Calculated properties

Pd₅PtAu₆ (Immm) by DFT (r2SCAN) => volume-normalised absorption cross-section of a small spherical particle in water over 400–700 nm 20 μm²/μm³, volume-normalised absorption cross-section of a small spherical particle in water over 700–1350 nm 4.8 μm²/μm³
Ti₃Ru₂Ag (P4/mmm) by DFT (r2SCAN) => volume-normalised absorption cross-section of a small spherical particle in water over 400–700 nm 9.2 μm²/μm³, volume-normalised absorption cross-section of a small spherical particle in water over 700–1350 nm 4.2 μm²/μm³
Ti₄Ir₅In (P4/mmm) by DFT (r2SCAN) => volume-normalised absorption cross-section of a small spherical particle in water over 400–700 nm 8.4 μm²/μm³, volume-normalised absorption cross-section of a small spherical particle in water over 700–1350 nm 6.5 μm²/μm³
spinel CuHf₂S₄ by DFT (r2SCAN) => volume-normalised absorption cross-section of a small spherical particle in water over 400–700 nm 14 μm²/μm³, volume-normalised absorption cross-section of a small spherical particle in water over 700–1350 nm 11 μm²/μm³
Ni6ZnAl5 (Cmmm) by DFT (r2SCAN) => volume-normalised absorption cross-section of a small spherical particle in water over 400–700 nm 22 μm²/μm³, volume-normalised absorption cross-section of a small spherical particle in water over 700–1350 nm 8.3 μm²/μm³
GdAg₂Zn₃ (P6/mmm) by DFT (r2SCAN) => volume-normalised absorption cross-section of a small spherical particle in water over 400–700 nm 25 μm²/μm³, volume-normalised absorption cross-section of a small spherical particle in water over 700–1350 nm 4.7 μm²/μm³
Cu₅Ga₆ (Immm) by DFT (r2SCAN) => volume-normalised absorption cross-section of a small spherical particle in water over 400–700 nm 7.6 μm²/μm³, volume-normalised absorption cross-section of a small spherical particle in water over 700–1350 nm 2.1 μm²/μm³
YNi₄ZnGa₂ (R3̄m) by DFT (r2SCAN) => volume-normalised absorption cross-section of a small spherical particle in water over 400–700 nm 25 μm²/μm³, volume-normalised absorption cross-section of a small spherical particle in water over 700–1350 nm 4.8 μm²/μm³
Sc₃Ru₂Ge₃ (Cmcm) by DFT (r2SCAN) => volume-normalised absorption cross-section of a small spherical particle in water over 400–700 nm 12 μm²/μm³, volume-normalised absorption cross-section of a small spherical particle in water over 700–1350 nm 5.4 μm²/μm³
In7Ga3Sn2 (P2/m) by DFT (r2SCAN) => volume-normalised absorption cross-section of a small spherical particle in water over 400–700 nm 7.1 μm²/μm³, volume-normalised absorption cross-section of a small spherical particle in water over 700–1350 nm 2.0 μm²/μm³
Y₂Ti₂Ge₂C (I4/mmm) by DFT (r2SCAN) => volume-normalised absorption cross-section of a small spherical particle in water over 400–700 nm 14 μm²/μm³, volume-normalised absorption cross-section of a small spherical particle in water over 700–1350 nm 4.5 μm²/μm³
PtCuZn3 (C2/c) by DFT (r2SCAN) => volume-normalised absorption cross-section of a small spherical particle in water over 400–700 nm 22 μm²/μm³, volume-normalised absorption cross-section of a small spherical particle in water over 700–1350 nm 3.0 μm²/μm³
Y₂Ge₃ (P4/mbm) by DFT (r2SCAN) => volume-normalised absorption cross-section of a small spherical particle in water over 400–700 nm 14 μm²/μm³, volume-normalised absorption cross-section of a small spherical particle in water over 700–1350 nm 4.9 μm²/μm³
HoRh₃B (Pm3̄m) by DFT (r2SCAN) => volume-normalised absorption cross-section of a small spherical particle in water over 400–700 nm 10 μm²/μm³, volume-normalised absorption cross-section of a small spherical particle in water over 700–1350 nm 3.5 μm²/μm³
Zr4CSb2N (P-3m1) by DFT (r2SCAN) => volume-normalised absorption cross-section of a small spherical particle in water over 400–700 nm 16 μm²/μm³, volume-normalised absorption cross-section of a small spherical particle in water over 700–1350 nm 5.3 μm²/μm³
VSiP (C2/m) by DFT (r2SCAN) => volume-normalised absorption cross-section of a small spherical particle in water over 400–700 nm 6.0 μm²/μm³, volume-normalised absorption cross-section of a small spherical particle in water over 700–1350 nm 1.7 μm²/μm³
MgHf5Rh6 (Immm) by DFT (r2SCAN) => volume-normalised absorption cross-section of a small spherical particle in water over 400–700 nm 17 μm²/μm³, volume-normalised absorption cross-section of a small spherical particle in water over 700–1350 nm 7.4 μm²/μm³
L21 LuCu₂In by DFT (r2SCAN) => volume-normalised absorption cross-section of a small spherical particle in water over 400–700 nm 17 μm²/μm³, volume-normalised absorption cross-section of a small spherical particle in water over 700–1350 nm 6.1 μm²/μm³
Y₄Mg₃Cu (P4/mmm) by DFT (r2SCAN) => volume-normalised absorption cross-section of a small spherical particle in water over 400–700 nm 22 μm²/μm³, volume-normalised absorption cross-section of a small spherical particle in water over 700–1350 nm 7.2 μm²/μm³
Zr₂Au₆Al (C2/m) by DFT (r2SCAN) => volume-normalised absorption cross-section of a small spherical particle in water over 400–700 nm 13 μm²/μm³, volume-normalised absorption cross-section of a small spherical particle in water over 700–1350 nm 4.9 μm²/μm³
Ba2Ga2Sn3 (C2/m) by DFT (r2SCAN) => volume-normalised absorption cross-section of a small spherical particle in water over 400–700 nm 13 μm²/μm³, volume-normalised absorption cross-section of a small spherical particle in water over 700–1350 nm 3.9 μm²/μm³
RhPd₂Bi₄ (C2/m) by DFT (r2SCAN) => volume-normalised absorption cross-section of a small spherical particle in water over 400–700 nm 16 μm²/μm³, volume-normalised absorption cross-section of a small spherical particle in water over 700–1350 nm 3.6 μm²/μm³
ordered Ba₀.₅Sr₀.₅AuBi (P3̄m1) by r2SCAN+rVV10 => volume-normalised absorption cross-section of a small spherical particle in water over 400–700 nm 15 μm²/μm³, volume-normalised absorption cross-section of a small spherical particle in water over 700–1350 nm 2.5 μm²/μm³
Ti₂Mo₂Ni (I4/mmm) by DFT (r2SCAN) => volume-normalised absorption cross-section of a small spherical particle in water over 400–700 nm 9.6 μm²/μm³, volume-normalised absorption cross-section of a small spherical particle in water over 700–1350 nm 3.7 μm²/μm³
Y₂Ni₄Al₅ (Fmmm) by DFT (r2SCAN) => volume-normalised absorption cross-section of a small spherical particle in water over 400–700 nm 16 μm²/μm³, volume-normalised absorption cross-section of a small spherical particle in water over 700–1350 nm 6.1 μm²/μm³
Sc₃AlGe₂ (Immm) by DFT (r2SCAN) => volume-normalised absorption cross-section of a small spherical particle in water over 400–700 nm 14 μm²/μm³, volume-normalised absorption cross-section of a small spherical particle in water over 700–1350 nm 5.6 μm²/μm³
Ca₂AgZn₇ (P4̄m2) by DFT (r2SCAN) => volume-normalised absorption cross-section of a small spherical particle in water over 400–700 nm 27 μm²/μm³, volume-normalised absorption cross-section of a small spherical particle in water over 700–1350 nm 2.6 μm²/μm³
YPdAs₂ (P4/nmm) by DFT (r2SCAN) => volume-normalised absorption cross-section of a small spherical particle in water over 400–700 nm 22 μm²/μm³, volume-normalised absorption cross-section of a small spherical particle in water over 700–1350 nm 5.1 μm²/μm³
Ca₂YSe₃ (Immm) by r2SCAN+rVV10 => volume-normalised absorption cross-section of a small spherical particle in water over 400–700 nm 3.4 μm²/μm³, volume-normalised absorption cross-section of a small spherical particle in water over 700–1350 nm 31 μm²/μm³
Mg₃IrPd₂Ga₃ (P6̄2m) by DFT (r2SCAN) => volume-normalised absorption cross-section of a small spherical particle in water over 400–700 nm 22 μm²/μm³, volume-normalised absorption cross-section of a small spherical particle in water over 700–1350 nm 4.3 μm²/μm³
Sc₅SiS₄ (I4/m) by DFT (r2SCAN) => volume-normalised absorption cross-section of a small spherical particle in water over 400–700 nm 19 μm²/μm³, volume-normalised absorption cross-section of a small spherical particle in water over 700–1350 nm 20 μm²/μm³
Mg3In2Sn4 (C2/m) by DFT (r2SCAN) => volume-normalised absorption cross-section of a small spherical particle in water over 400–700 nm 5.5 μm²/μm³, volume-normalised absorption cross-section of a small spherical particle in water over 700–1350 nm 1.6 μm²/μm³